Crystal, Space group, System, Method, Remark, Result, observed
Lu2O2S, P-3m1, holes, r²SCAN with spin–orbit coupling, -, thermopower S with 1e+18 carriers/cm³ at 600 K 682 μV K⁻¹; thermopower S with 1e+19 carriers/cm³ at 600 K 485 μV K⁻¹; thermopower S with 1e+20 carriers/cm³ at 600 K 290 μV K⁻¹; thermopower S with 1e+21 carriers/cm³ at 600 K 110 μV K⁻¹, -
"a-HfO2 with a largely disordered Al3Zr overlayer, with 7 O/nm² at the interface", -, -, r²SCAN with HSE06 band edges, a learned potential made the glass; doubtful, φ_Bp 4.572 eV, -
WCo, "R-3m, #166", -, DFT (r2SCAN), -, density of states at the Fermi level 0.75 per eV per atom, -
Zn2InAsSe2, "P3m1, #156", -, r²SCAN+rVV10, -, net spin moment 0.0 μB per atom, -
SrLaAgAu, "Amm2, #38", -, DFT (r2SCAN), -, 5d orbital population per La atom (occupied states) 2.3; La 5d-band center vs. E_F (occupied states) -1.87 eV; 4f orbital population per La atom (occupied states) 0.1; La 4f-band center vs. E_F (occupied states) -2.03 eV; 4d orbital population per Ag atom (occupied states) 9.8; Ag 4d-band center vs. E_F (occupied states) -5.18 eV, -
Rh2IrGa8, "C2/m, #12", -, DFT (r2SCAN), -, elastic stiffness constant C11 209 GPa; elastic stiffness constant C12 93.0 GPa; elastic stiffness constant C13 93.9 GPa; elastic stiffness constant C22 182 GPa; elastic stiffness constant C23 108 GPa; elastic stiffness constant C33 193 GPa, -
delta′-strontium metasilicate, "P2_1/c, #14", temperature: 300 K, DFT (r2SCAN), -, 50% quantile of the κ_L-weighted phonon frequency distribution for a 100 nm grain size 60 cm⁻¹; 90% quantile of the κ_L-weighted phonon frequency distribution for a 100 nm grain size 179 cm⁻¹, -
CaAl2SiO6, "P2/c, #13", -, r²SCAN shifted to the HSE06 gap, -, 589 nm refractive index along an indicatrix axis inclined at 50° to a 1.69; refractive index at 589 nm for light polarized along b 1.70; 589 nm refractive index for polarization 35° off the c-axis 1.72, "CaAl2SiO6 (clinopyroxene, C2/c): refractive index 1.71 (at 589 nm, least principal value)"
Ca4RuN4, "P-1, #2", -, r²SCAN with spin–orbit coupling, -, valence-band spin-splitting energy 0.00 meV; valence-band linear Rashba/Dresselhaus spin-splitting coefficient 0.00 eV Å; conduction-band spin splitting 0.00 meV; spin-splitting parameter α of the conduction band 0.00 eV Å, -
FeIr3, P63/mmc, -, DFT (r2SCAN), -, logarithmic volume derivative of the magnetic moment 0.86; bulk modulus under hydrostatic loading 306 GPa, -
non-crystalline Se0.65Sn0.15As0.13Ge0.07, -, -, r²SCAN with HSE06's shift, "a learned potential made the glass; this method failed a lab check: Tauc gap, between like materials", theoretical optical band gap E_g from the Tauc plot 1.250 eV, -
NaLiBF5, "C2/c, #15", -, DFT (r2SCAN), -, electron band mass 0.66 m0, -
Zr36CrGe17N18, "Amm2, #38", -, DFT-PBEsol, -, heat of formation -1.3 eV per atom, -
Ir2InGa2, "P4/mbm, #127", -, DFT (r2SCAN), -, heat of formation -0.3 eV per atom, -
BaTi2As2O, "P4/mmm, #123", "(100) surface, terminated by half a plane of TiAs2 over BaTiO", DFT (r2SCAN), -, mean in-plane tensile surface stress 0.7 N/m, -
Ba11W4O23, "P1, #1", -, DFT (r2SCAN), -, net spin moment 0.0 μB per atom, -